Calculated properties

| Crystal | Case | Functional | Remark | E$_{b}$ ((S$_\text{O}$-N$_\text{i}$)$^{+3}$ formed from S$_\text{O}^{+2}$ + N$_\text{i}^{+1}$, positive = bound) [eV] |
|---|---|---|---|---|
| m-HfO$_{2}$ | S-N pair (S$_\text{O}$–N$_\text{i}$) | r²SCAN | S_O–N_i(+3) can rearrange into a lower defect; S_O–N_i can rearrange into a lower defect; N_i can rearrange into a lower defect; a level of S_O–N_i may be missing | 0.88 |